Simulation summary

At the DFT-PBEsol level, W2IrPt (Cmmm) shows a volume of the unit cell (8 atoms) of 119.0 Å³ and a volume per atom of 14.88 Å³. According to DFT-HSE06, Ba$_{4}$Pt (P2/m) has a unit cell volume (5 atoms) of 277.8 Å³. According to r2SCAN+D3(BJ), I$_{8}$Br$_{3}$Cl (P1) has a volume of the conventional unit cell of 497.6 Å³ and a number of formula units Z of 1. According to r2SCAN+D4, GdC$_{2}$ (I4/mmm) has a unit cell volume (Z = 2) of 86.04 Å³. According to DFT-r2SCAN, Mg$_{5}$RhCu (P4/mmm) has a unit cell volume (Z = 1) of 132.2 Å³. At the DFT-r2SCAN level, Y$_{3}$Ni$_{2}$PdTl$_{3}$ (Cmcm) shows a unit-cell volume of 797.0 Å³, a number of atoms in the cell of 36 and a volume per atom of 22.14 Å³. According to DFT-r2SCAN, Pb$_{2}$ScVO$_{6}$ (Amm2) has a unit-cell volume of 274.4 Å³ and a number of formula units Z of 2. According to DFT-r2SCAN, Sm$_{2}$Tl (Pmmn) has a volume of the unit cell of 356.9 Å³ and a number of atoms in the cell of 12.